Computed values

Compound	Symmetry	Theory	Result
TlRu(HF2)F4	P1	r²SCAN	6s orbital population per Tl atom (occupied states) 1.9; occupied Tl 6s band centre relative to the VBM -2.87 eV; 6p orbital population per Tl atom (occupied states) 0.3; occupied Tl 6p band centre relative to the VBM -4.46 eV; 4d orbital population per Ru atom (occupied states) 5.6; occupied Ru 4d band centre relative to the VBM -3.76 eV
Pd2SnBi	Pmmn	r²SCAN	6s orbital population per Bi atom (occupied states) 1.8; band center ε_6s − EF of occupied Bi states -11.02 eV; 6p orbital population per Bi atom (occupied states) 3.1; band center ε_6p − EF of occupied Bi states -3.17 eV
Co(SCN)2	C2/m	r²SCAN+rVV10	3p orbital population per S atom (occupied states) 4.2; occupied S 3p band centre relative to the VBM -3.44 eV
Cu4Au5Ga	P4/mmm	r²SCAN	3d orbital population per Cu atom (occupied states) 9.8; band center ε_3d − EF of occupied Cu states -2.53 eV; 5d orbital population per Au atom (occupied states) 9.7; band center ε_5d − EF of occupied Au states -4.90 eV; 4s orbital population per Ga atom (occupied states) 1.3; band center ε_4s − EF of occupied Ga states -6.65 eV
BaCaCuO3	C2/m	r²SCAN+U	5p orbital population per Ba atom (occupied states) 5.8; occupied Ba 5p band centre relative to the VBM -11.41 eV; 3d orbital population per Cu atom (occupied states) 9.3; occupied Cu 3d band centre relative to the VBM -4.00 eV; 2p orbital population per O atom (occupied states) 5.3; occupied O 2p band centre relative to the VBM -2.17 eV
Sc4PtAg3	P4/mmm	r²SCAN	3d orbital population per Sc atom (occupied states) 1.8; band center ε_3d − EF of occupied Sc states -2.08 eV; 5d orbital population per Pt atom (occupied states) 9.0; band center ε_5d − EF of occupied Pt states -3.83 eV; 4d orbital population per Ag atom (occupied states) 9.7; band center ε_4d − EF of occupied Ag states -5.35 eV
Li2PbPuBr8	P-1	r²SCAN+U	4p orbital population per Br atom (occupied states) 5.4; occupied Br 4p band centre relative to the VBM -1.52 eV
LaAuGe	P-6m2	r²SCAN	5d orbital population per La atom (occupied states) 2.0; band center ε_5d − EF of occupied La states -2.47 eV; 4f orbital population per La atom (occupied states) 0.2; band center ε_4f − EF of occupied La states -1.78 eV; 5d orbital population per Au atom (occupied states) 9.5; band center ε_5d − EF of occupied Au states -5.16 eV
HfZrSi	P-62m	r²SCAN	5d orbital population per Hf atom (occupied states) 3.1; band center ε_5d − EF of occupied Hf states -1.79 eV; 4d orbital population per Zr atom (occupied states) 3.1; band center ε_4d − EF of occupied Zr states -1.49 eV; 3p orbital population per Si atom (occupied states) 3.0; band center ε_3p − EF of occupied Si states -2.72 eV
Ti2Pd6Pt	C2/m	r²SCAN	3d orbital population per Ti atom (occupied states) 2.6; band center ε_3d − EF of occupied Ti states -2.50 eV; 4d orbital population per Pd atom (occupied states) 9.3; band center ε_4d − EF of occupied Pd states -3.13 eV; 5d orbital population per Pt atom (occupied states) 9.0; band center ε_5d − EF of occupied Pt states -3.59 eV
Ti6AlSb2	P-62m	r²SCAN	5p orbital population per Sb atom (occupied states) 3.9; band center ε_5p − EF of occupied Sb states -3.63 eV
Ce6B2C3Br3	P2/m	r²SCAN	5d orbital population per Ce atom (occupied states) 2.0; band center ε_5d − EF of occupied Ce states -2.74 eV; 4f orbital population per Ce atom (occupied states) 1.1; band center ε_4f − EF of occupied Ce states -0.46 eV; 2p orbital population per B atom (occupied states) 2.3; band center ε_2p − EF of occupied B states -3.70 eV
YCuGa	P63/mmc	r²SCAN	4d orbital population per Y atom (occupied states) 2.1; band center ε_4d − EF of occupied Y states -2.30 eV; 3d orbital population per Cu atom (occupied states) 9.7; band center ε_3d − EF of occupied Cu states -3.19 eV; 4s orbital population per Ga atom (occupied states) 1.2; band center ε_4s − EF of occupied Ga states -6.48 eV
Fe4CoSiB2	I4/mcm	r²SCAN	2p orbital population per B atom (occupied states) 2.8; band center ε_2p − EF of occupied B states -5.02 eV
CuFe3Cr8S16	P-4m2	r²SCAN	3d orbital population per Cu atom (occupied states) 9.7; band center ε_3d − EF of occupied Cu states -2.01 eV; 3d orbital population per Fe atom (occupied states) 6.3; band center ε_3d − EF of occupied Fe states -3.70 eV; 3d orbital population per Cr atom (occupied states) 4.7; band center ε_3d − EF of occupied Cr states -2.67 eV
Sr4GeI4	C2/m	r²SCAN+rVV10	4s orbital population per Ge atom (occupied states) 1.7; occupied Ge 4s band centre relative to the VBM -7.08 eV; 4p orbital population per Ge atom (occupied states) 4.6; occupied Ge 4p band centre relative to the VBM -0.71 eV; 5p orbital population per I atom (occupied states) 5.7; occupied I 5p band centre relative to the VBM -4.49 eV
C10H12CoN2O8S2	C2/c	r²SCAN+rVV10	2p orbital population per C atom (occupied states) 2.6; occupied C 2p band centre relative to the VBM -5.51 eV; 2p orbital population per O atom (occupied states) 4.9; occupied O 2p band centre relative to the VBM -4.81 eV; 3p orbital population per S atom (occupied states) 1.3; occupied S 3p band centre relative to the VBM -7.76 eV
NiPtGeO6	P-31c	r²SCAN+U	4p orbital population per Ge atom (occupied states) 0.8; band center ε_4p − EF of occupied Ge states -5.33 eV; 2p orbital population per O atom (occupied states) 4.9; band center ε_2p − EF of occupied O states -3.57 eV
LaCu4Au	F-43m	r²SCAN	5d orbital population per La atom (occupied states) 2.9; band center ε_5d − EF of occupied La states -2.90 eV; 4f orbital population per La atom (occupied states) 0.2; band center ε_4f − EF of occupied La states -2.54 eV; 3d orbital population per Cu atom (occupied states) 9.7; band center ε_3d − EF of occupied Cu states -2.99 eV
Ba3CaZn2	P4/mmm	r²SCAN	5p orbital population per Ba atom (occupied states) 6.0; band center ε_5p − EF of occupied Ba states -14.20 eV; 3d orbital population per Zn atom (occupied states) 10; band center ε_3d − EF of occupied Zn states -7.15 eV
LaCu2As2O4Se2	C2/m	r²SCAN	5d orbital population per La atom (occupied states) 1.1; band center ε_5d − EF of occupied La states -4.37 eV; 4f orbital population per La atom (occupied states) 0.2; band center ε_4f − EF of occupied La states -3.19 eV; 3d orbital population per Cu atom (occupied states) 9.7; band center ε_3d − EF of occupied Cu states -2.27 eV
La2Ir7	R-3m	r²SCAN	5d orbital population per La atom (occupied states) 2.2; band center ε_5d − EF of occupied La states -2.92 eV; 4f orbital population per La atom (occupied states) 0.2; band center ε_4f − EF of occupied La states -1.84 eV; 5d orbital population per Ir atom (occupied states) 7.9; band center ε_5d − EF of occupied Ir states -2.94 eV
Ca3Cu2Sn3	Cmcm	r²SCAN	3d orbital population per Cu atom (occupied states) 9.8; band center ε_3d − EF of occupied Cu states -3.00 eV; 5s orbital population per Sn atom (occupied states) 1.6; band center ε_5s − EF of occupied Sn states -7.23 eV; 5p orbital population per Sn atom (occupied states) 3.7; band center ε_5p − EF of occupied Sn states -2.06 eV
YCu3Ga2	P63/mmc	r²SCAN	4p orbital population per Ga atom (occupied states) 2.7; band center ε_4p − EF of occupied Ga states -2.91 eV
Ba6ON2F3	C2/m	r²SCAN	2p orbital population per F atom (occupied states) 5.7; band center ε_2p − EF of occupied F states -7.43 eV
YVGe	P4/nmm	r²SCAN	4d orbital population per Y atom (occupied states) 2.1; band center ε_4d − EF of occupied Y states -1.84 eV; 3d orbital population per V atom (occupied states) 3.9; band center ε_3d − EF of occupied V states -1.27 eV; 4s orbital population per Ge atom (occupied states) 1.3; band center ε_4s − EF of occupied Ge states -8.75 eV
KNaPdTe2	Cmc21	r²SCAN+rVV10	3p orbital population per K atom (occupied states) 6.0; occupied K 3p band centre relative to the VBM -13.94 eV; 4d orbital population per Pd atom (occupied states) 9.3; occupied Pd 4d band centre relative to the VBM -2.43 eV; 5s orbital population per Te atom (occupied states) 1.8; occupied Te 5s band centre relative to the VBM -10.65 eV
C8H6O5Pb	P21/c	r²SCAN+rVV10	6s orbital population per Pb atom (occupied states) 1.9; occupied Pb 6s band centre relative to the VBM -4.76 eV; 6p orbital population per Pb atom (occupied states) 0.9; occupied Pb 6p band centre relative to the VBM -3.39 eV; 1s orbital population per H atom (occupied states) 0.6; occupied H 1s band centre relative to the VBM -5.50 eV
Mn5P4	I4/m	r²SCAN	3d orbital population per Mn atom (occupied states) 5.7; band center ε_3d − EF of occupied Mn states -3.27 eV; 3p orbital population per P atom (occupied states) 3.9; band center ε_3p − EF of occupied P states -4.07 eV
Sr2HfZrO6	Fm-3m	r²SCAN	5d orbital population per Hf atom (occupied states) 1.8; occupied Hf 5d band centre relative to the VBM -2.99 eV; 4d orbital population per Zr atom (occupied states) 1.8; occupied Zr 4d band centre relative to the VBM -3.00 eV; 2p orbital population per O atom (occupied states) 5.1; occupied O 2p band centre relative to the VBM -1.87 eV
Sr2Ir4Ge3As	P-4m2	r²SCAN	5d orbital population per Ir atom (occupied states) 8.2; band center ε_5d − EF of occupied Ir states -2.96 eV; 4s orbital population per Ge atom (occupied states) 1.5; band center ε_4s − EF of occupied Ge states -9.41 eV; 4p orbital population per Ge atom (occupied states) 2.9; band center ε_4p − EF of occupied Ge states -3.94 eV
Pd2PtAu3	P-1	r²SCAN	4d orbital population per Pd atom (occupied states) 9.4; band center ε_4d − EF of occupied Pd states -2.13 eV; 5d orbital population per Pt atom (occupied states) 9.1; band center ε_5d − EF of occupied Pt states -2.61 eV; 5d orbital population per Au atom (occupied states) 9.7; band center ε_5d − EF of occupied Au states -4.01 eV